Computed values

Q: What does r²SCAN give for Fe1 Ru2 Ta3 (P4/mmm)?
A: The free-carrier plasma frequency is 3.66 eV, the rms Fermi velocity ⟨v_F²⟩^(1/2) is 3.86 ×10⁵ m/s, the interconnect figure of merit ρλ is 16.7 ×10⁻¹⁶ Ω m², the minimum plasma energy ħω_p is 2.57 eV, the maximum Drude plasma frequency is 4.10 eV and the best-axis ρλ is 13.3 ×10⁻¹⁶ Ω m².

Q: What does HSE06 give for Si replacing Al (Si_{Al}) in huntite-type HoAl3(BO3)4 (remark: 4f levels left out)?
A: The charge-state transition level (+/0) referenced to the VBM is 6.35 eV, the charge-state transition level (+/0) under the CBM is 1.17 eV, the charge-state transition level (0/−) referenced to the VBM is 6.49 eV and the charge-state transition level (0/−) under the CBM is 1.04 eV.

Q: What does r²SCAN+rVV10 give for the (01-1) surface of AgBiP2S6 (P-1)?
A: The surface energy per unit area is 0.19 J/m^2.

Task: estimate the HSE06 result for the (010) surface of Sr2Cu2ZrS5 (C2/m) (ending in Sr2Cu2ZrS5 over Sr2Cu2ZrS5, from the bulk band edges).
Answer: conduction band minimum below the vacuum level 3.76 eV

Task: estimate the r²SCAN result for La2Co2GaC (Immm).
Answer: electric field gradient V_zz at C -3.13 ×10²¹ V/m² and C-site field-gradient asymmetry parameter 0.02

Q: What does PBEsol give for Ag1 Ni1 Rh3 (Cm)?
A: The near-Fermi-level density of states (DOS, window half-width ≈ 0.2 eV) is 1.446 states/eV per atom, the near-E_F spin polarization is -13.80 % and the largest atomic spin magnetic moment is 0.490 μB.

Task: estimate the r²SCAN+SOC result for As4 Cd1 W1 Zn2 (I-42m).
Answer: cell volume per atom 24.0 Å³ per atom

Q: What does r²SCAN+rVV10 give for RbLiPuS3 (P21/m)?
A: The distance to the convex hull is 29 meV/atom, the cohesive energy per atom is 4.26 eV per atom, the density is 4.56 g/cm^3 and the formation energy per atom including spin-orbit coupling is -1.703 eV per atom.

Q: What does r²SCAN give for ScTa3Fe8 (R3m)?
A: The shear modulus G is 99.8 GPa, the Young's modulus E is 252 GPa, the Poisson's ratio is 0.26, the density is 10.5 g/cm^3, the B is 176 GPa and the universal elastic anisotropy (A_U) is 0.15.

Q: What does r²SCAN+rVV10 give for amorphous tantalum aluminum hafnium oxide (Al/(Ta+Al+Hf) = 0.19, Hf/(Ta+Al+Hf) = 0.17) (remark: a learned potential made the glass)?
A: The density is 7.35 g/cm^3.

Task: estimate the r²SCAN result for In3 N3 Ta2 Ti4 (C2/c).
Answer: closest Ti–N contact distance 2.09 Å, closest Ta–N contact distance 2.12 Å and closest Ti–In contact distance 2.98 Å

Q: What does r²SCAN+rVV10 give for Fd-3m ZnGa2O4(110)/Pm-3m NiAl(110) (remark: an idealized interface; this method failed its lab check)?
A: The clamped-ion interfacial 1/C is 0.6 m²/F and the interface contribution to EOT (frozen ions) is 0.2 Å.